Q: What does r2SCAN+rVV10 with HSE06 band edges give for Se on Te's site in Y2TeSe2 [Immm] (in the growth that favours it most)?
A: The ΔEf(q = +1) with the Fermi energy at the VBM is 0.16 eV and the ΔEf(q = 0) with the Fermi energy at the VBM is 0.20 eV.